r²SCAN+rVV10 predicts that Y₄GeTe₃ in Cmmm has a mean Bader charge (Y) of 1.69 e, a mean Bader charge (Ge) of -2.23 e and a mean Bader charge (Te) of -1.50 e. r²SCAN+rVV10 gives C₁₃H₁₀N₂O₄ in P2₁ a mean Bader charge (C) of 0.24 e, a mean Bader charge (H) of 0.13 e, a mean Bader charge (O) of -0.86 e and a mean Bader charge (N) of -0.48 e. DFT (r2SCAN) gives Zn₇PtLa₂ in P4̄m2 a mean Bader charge (La) of 1.54 e, a mean Bader charge (Pt) of -1.23 e and a mean Bader charge (Zn) of -0.26 e. r²SCAN+rVV10 predicts that C20H17GeN in P-1 has a mean Bader charge (N) of -1.31 e, a mean Bader charge (H) of 0.06 e, a mean Bader charge (Ge) of 1.58 e and a mean Bader charge (C) of -0.07 e. DFT (r2SCAN) predicts that copper dialuminide in Pnma has a mean Bader charge (Cu) of -2.54 e and a mean Bader charge (Al) of 1.27 e. r²SCAN+U predicts that OsFe₂BiO₈ in Cmmm has a mean Bader charge (Bi) of 2.42 e, a mean Bader charge (Fe) of 1.95 e, a mean Bader charge (Os) of 2.49 e and a mean Bader charge (O) of -1.10 e. DFT (r2SCAN) predicts that Sc3GaO in P63/mmc has a mean Bader charge (Sc) of 1.33 e, a mean Bader charge (Ga) of -2.41 e and a mean Bader charge (O) of -1.52 e. DFT (r2SCAN) gives IrNiSi₂ in Pmc2₁ a mean Bader charge (Ni) of -0.43 e, a mean Bader charge (Ir) of -1.37 e and a mean Bader charge (Si) of 0.90 e. r²SCAN+rVV10 gives C₁₁H₁₃BrN₂O₂S₂ in P1̄ a mean Bader charge (C) of 0.23 e, a mean Bader charge (H) of 0.10 e, a mean Bader charge (O) of -1.15 e, a mean Bader charge (N) of -0.83 e, a mean Bader charge (S) of 0.10 e and a mean Bader charge (Br) of -0.08 e. DFT (r2SCAN) predicts that InIrY₄Ge₄ in C2/m has a mean Bader charge (Y) of 1.60 e, a mean Bader charge (Ir) of -1.38 e, a mean Bader charge (In) of -0.45 e and a mean Bader charge (Ge) of -1.14 e. r²SCAN+rVV10 predicts that MoNaRbS₄ in P2₁/m has a mean Bader charge (Rb) of 0.84 e, a mean Bader charge (Na) of 0.88 e, a mean Bader charge (Mo) of 1.61 e and a mean Bader charge (S) of -0.83 e. DFT (r2SCAN) predicts that Y2NiGe6 in Amm2 has a mean Bader charge (Y) of 1.66 e, a mean Bader charge (Ni) of -0.59 e and a mean Bader charge (Ge) of -0.45 e.